Simulation summary

[r2SCAN] cubic LiSr2(CN2)I3 [Fd-3m, #227]: E_f = -1.43 eV/atom